Simulation summary

rhombohedral lanthanum magnesium titanate (La₂MgTiO₆) (R3̄) was studied in DFT (r2SCAN), where its effective hole mass parallel to the ab plane equals 3.1 mₑ and its m*_h,∥c equals 0.79 mₑ.
a PrN(100) [Fm3̄m]/Lu₂O₃(100) [Ia3̄] junction was studied in r2SCAN+rVV10, where its work of separation per unit area equals 1.30 J/m^2, its smallest cross-interface atomic separation equals 2.20 angstrom and its interface dipole equals 0.0395 eV.
Within r2SCAN+SOC, monoclinic Ta₂Se₃ (P2₁/m) (biaxially strained by +1.5% in the (100) plane, cell otherwise fixed) is found to have a density of states within about 0.2 eV of the Fermi energy of 0.394 states/eV per atom.
hexagonal Mn₅Rh (P6̄2m) was studied in DFT-PBEsol, where its E_f equals -0.05 eV/atom.
rhombohedral Ba₂RhAg (R3m) was studied in r2SCAN+rVV10, where its lightness (L*) equals 73, its a* (CIELAB colour) equals 0.00, its color parameter b* equals -3 and its metric chroma C*_ab equals 3.
Ba2OBrF (P3m1) was studied in r2SCAN+rVV10, where its E_hull equals 15 meV/atom, its cohesive energy equals 5.14 eV/atom and its ρ equals 4.97 g/cc.
Within DFT (r2SCAN), tetragonal AgAl₃As₂Se₂ (P4̄m2) is found to have a largest longitudinal component of the piezoelectric stress tensor in any direction of 0.08 C m⁻², a maximum longitudinal piezoelectric strain constant of 1.3 pC/N, a maximum shear piezoelectric response d_shear of 2.8 pC/N, a magnitude of the hydrostatic piezoelectric coefficient d_h of 0.0 pC/N, a maximum g_33 over all directions of 15.9 mV m/N and a maximum thickness-mode electromechanical coupling coefficient k_t² of 0.1 %.
A neutral Pd vacancy in TlPd2Se3 (P-3m1) (site 3e at 0.5 0 0, Pd-rich) was studied in DFT (r2SCAN), where its formation energy E_f equals 1.88 eV.
Within DFT (r2SCAN), orthorhombic WAlB₄ (Immm) is found to have a reflectivity for light of wavelength 450 nm of 41 %, a reflectivity for light of wavelength 550 nm of 40 %, a reflectivity for light of wavelength 633 nm of 43 % and a reflectivity for light of wavelength 650 nm of 46 %.
Within DFT (r2SCAN), the S_O defect (site 6 of 6) in orthorhombic Pb₃Ti₂SnO₉ (Pmm2) (on 1 of 18 sublattice sites) is found to have a length of lattice vector a of 3.899 angstrom, a lattice constant b of 11.62 angstrom, a unit-cell edge length c of 4.750 angstrom, a mean dopant-site bond length (CN = 2) of 2.632 angstrom and a per-atom volume change ΔV/V_0 of 9.387 %.
tetragonal Fe₇Co₃PdNi₃ (P4mm) (+5.4% [001]/[100] shear strain) was studied in DFT-PBEsol, where its density of states within about 0.4 eV of the Fermi energy equals 0.977 states/eV per atom, its spin polarization ratio near the Fermi energy equals -46.38 %, its maximum spin magnetic moment on a single atom equals 2.772 μ_B, its ΔE vs. the undeformed cell equals 12.45 meV/atom and its shear stress component equals 6.470 GPa.
rhombohedral BaCa₂Cu₂Ga₂ (R3̄m) was studied in PET-OMat-S (machine-learned potential), where its volume per atom equals 26.6 Å^3/atom.
Within r2SCAN+rVV10, triclinic MgHgSe₂ (P1) is found to have an E_hull of 69 meV/atom, a cohesive energy of 2.79 eV/atom, a ρ of 6.06 g/cc and an E_form (SOC) of -0.800 eV/atom.
Within r2SCAN+rVV10, orthorhombic K₂ZnSiSe₄ (Fddd) is found to have an average Bader charge of K of 0.84 e, an average Bader charge of Zn of 0.81 e, an average Bader charge of Si of 2.23 e and an average Bader charge of Se of -1.18 e.
The Ti_Mg defect in magnesium monoxide (MgO) was studied in PBE0, where its charge-state transition level (1+/2+) referenced to the VBM equals 3.45 eV and its charge-state transition level (0/1+) referenced to the VBM equals 5.34 eV.
cubic Au₇Cu (Fm3̄m) was studied in DFT-PBEsol, where its softest optical mode frequency at q = 0 (negative if unstable) equals 40.32 cm^-1, its EPC constant λ equals 0.201 and its electronic mean free path ℓ at 300 K equals 27.10 nm.
YScMgCo (P4mm) was studied in DFT (r2SCAN), where its imaginary part of the interband dielectric function at 3 eV equals 9.6 and its imaginary part of the interband dielectric function at 5 eV equals 6.6.
Within DFT (r2SCAN), the neutral V_Pd defect in orthorhombic SrMgPd (Pnma) (Pd-rich limit) is found to have a formation energy of the unrelaxed defect of 1.87 eV and a variation of the total magnetic moment of 0.0 μ_B.
trigonal HgInSeBr (P3m1) was studied in r2SCAN+rVV10 shifted to the HSE06 gap, where its RI (long-wavelength limit) equals 2.55, its ε_∞ equals 6.52, its index of refraction at 589 nm equals 2.83, its birefringence Δn at long wavelengths equals 0.257, its Δn at 589 nm equals 0.452 and its direct absorption onset at α = 1 μm⁻¹ equals 1.85 eV.
tetragonal RhAu₄ (I4/m) was studied in DFT-PBEsol, where its incompressibility equals 193 GPa.
Within DFT (r2SCAN), triclinic Bi₃O₂(AsO₄)₂ (P1̄) is found to have an E_hull of 61 meV/atom, a cohesive energy of 4.04 eV/atom, a ρ of 7.26 g/cc and an E_form (SOC) of -1.200 eV/atom.
Within r2SCAN+rVV10 with HSE06 band edges, the La_Hg defect in monoclinic HgCd₂Se₃ (Cc) (defect formation energy minimized over growth conditions) is found to have a formation energy (E_F = E_g/2) of 1.03 eV.
Ba2FeInO6 (P4/mmm) was studied in r2SCAN+U, where its μ_0M_s equals 0.32 T and its spin polarization ratio at the Fermi level equals -40 %.
Within r2SCAN+rVV10, Sc2Te3 (P-31c) is found to have an average Bader charge of Sc of 1.69 e and an average Bader charge of Te of -1.12 e.
CrPt7 (I4/mmm) (+1.5% uniaxial strain along [001]) was studied in N12 (remark: doubtful), where its net spin moment equals 0.33 μB per atom.
Within r2SCAN+rVV10, a Sb₂TeSe₂(0001) [R3m]/HfO₂(111) [Fm3̄m] junction is found to have a work of separation per unit area of 0.309 J/m^2 and a smallest cross-interface atomic separation of 3.20 angstrom.
Within DFT (r2SCAN), rhombohedral Y₃Rh₂Sb₃ (R3m) is found to have an E_f of -1.14 eV/atom.
Within hybrid DFT (HSE06), the (S_N + V_Al) complex in aluminium nitride (AlN) (remark: S_N–v_Al can rearrange into a lower defect; shallow levels aren't counted) is found to have a most positive stable charge state of 1 e and a q_min (most negative stable charge) of -2 e.
Within r2SCAN+U shifted to the HSE06 gap, monoclinic TiV₂O₆ (C2/m) is found to have a principal refractive index at 589 nm (25° from a) of 2.38, a n_b(589 nm) of 2.47 and a principal index of refraction at λ = 589 nm with vibration direction 22° from c of 2.53.
amorphous Zr58Al42 oxide was studied in r2SCAN+rVV10 (remark: a learned potential made the glass), where its average BEC of Al equals 2.96 e, its average BEC of O equals -2.31 e and its average BEC of Zr equals 5.01 e.
tetragonal Au₂AgZn (P4/mmm) was studied in DFT-PBEsol, where its softest optical mode frequency at q = 0 (negative if unstable) equals 64.81 cm^-1.
Within r2SCAN+rVV10 with HSE06 band edges, La on Ba's site in perovskite BaZrS3 (Pnma) is found to have a charge-state transition level (0/1+) referenced to the VBM of 1.81 eV and a donor ionization energy (0/1+) of 0.00 eV.